formula; symmetry; theory; result
B2 AuZn; Pm-3m; PBE; "volume of the conventional unit cell (Z = 1) 32.39 Å³; volume per atom 16.20 Å³"
intermetallic TiTaMo4; Amm2; PET-OMat-S (machine-learned potential); "volume of the unit cell 193.9 Å³; number of atoms in the cell 12; volume per atom 16.16 Å³"
intermetallic HfTiInAl; P4mm; HSEsol; cell volume V (4 atoms) 73.10 Å³
ordered Zr0.5Ti0.5O2; P4/mmm; MACE-MPA-0 (machine-learned potential); "unit cell volume (6 atoms) 62.82 Å³; volume per atom 10.47 Å³"
AlGa3N4; Amm2; PBEsol; "unit-cell volume 186.2 Å³; number of formula units Z 2"
SrAu2SiSe4; I222; r²SCAN+rVV10; unit cell volume (Z = 2) 414.4 Å³
In2AsSb; R3m; SevenNet-l3i5 (machine-learned potential); "volume of the conventional unit cell (hexagonal axes) 794.2 Å³; number of formula units Z 6"
Ti2Ta2In; R-3m; r2SCAN; "cell volume V (hexagonal axes) 272.9 Å³; number of atoms in the cell 15"
Cd3HgSe3S; Amm2; MS2; "volume of the unit cell 448.4 Å³; number of formula units Z 2"
intermetallic MgSc2Rh; P4/mmm; PBEsol; "unit-cell volume 78.18 Å³; number of atoms in the cell 4; volume per atom 19.54 Å³"
InAl4P5; Cm; PET-OMat-S (machine-learned potential); "unit cell volume (20 atoms) 438.0 Å³; volume per atom 21.90 Å³"
germanium(IV) sulfide; I41/amd; MACE-MPA-0 (machine-learned potential); "unit cell volume 251.5 Å³; number of formula units Z 4; volume per atom 20.96 Å³"